First-principles data

With DFT (PBE), we obtain for GaInCu2O4 in P-3m1 a unit-cell volume of 103.8 Å³ and a number of formula units Z of 1.

Calculations on MoP in I41md with DFT (r2SCAN) yield a unit-cell volume (Z = 4) of 115.7 Å³ and a volume per atom of 14.46 Å³.

With DFT (r2SCAN), we obtain for FeHf in Pm-3m a unit-cell volume (Z = 1) of 30.74 Å³.

Calculations on Cu2Ga2Sr3O5Se2 in I4/mmm with DFT (PBEsol) yield a unit-cell volume (Z = 2) of 411.9 Å³.

With hybrid DFT (HSE06), we obtain for Sn2Co2Si in P-3m1 a unit-cell volume of 82.68 Å³ and a number of formula units Z of 1.

With DFT (r2SCAN), we obtain for TiRh5Ir4 in C2/m a unit-cell volume of 560.0 Å³ and a number of formula units Z of 4.

With DFT (r2SCAN), we obtain for HfY2Ge2 in P4/mbm a unit-cell volume of 226.4 Å³ and a number of atoms in the cell of 10.

With r²SCAN+rVV10, we obtain for CdSb2Te4 in R-3m a unit-cell volume (hexagonal axes) of 660.0 Å³ and a number of atoms in the cell of 21.

Calculations on InSb in Cmcm with PET-OMAD-S (machine-learned potential) yield a unit-cell volume (Z = 12) of 652.1 Å³ and a volume per atom of 27.17 Å³.

With DFT (PBEsol), we obtain for Co2Si in P63/mmc a unit-cell volume of 61.85 Å³, a number of formula units Z of 2 and a volume per atom of 10.31 Å³.

Calculations on Sr2TiNbSe6 in P4/mmm with DFT (PBE) yield a unit-cell volume (10 atoms) of 260.8 Å³ and a volume per atom of 26.08 Å³.

With DFT (PBEsol), we obtain for SrIn2P2 in R-3m a unit-cell volume (hexagonal axes) of 385.9 Å³ and a number of atoms in the cell of 15.

With r²SCAN+rVV10, we obtain for BiLuSe3 in P21/m a unit-cell volume (10 atoms) of 288.1 Å³.

With PET-OMAD-S (machine-learned potential), we obtain for TiPbO3 in R3m a unit-cell volume (hexagonal axes, 15 atoms) of 184.8 Å³ and a volume per atom of 12.32 Å³.

Calculations on angelellite (Fe4O11As2) with r²SCAN+U yield a unit-cell volume (17 atoms) of 192.4 Å³.

Calculations on CsBiSe2 in R3m with hybrid DFT (HSE06) yield a unit-cell volume (hexagonal axes) of 410.1 Å³ and a number of formula units Z of 3.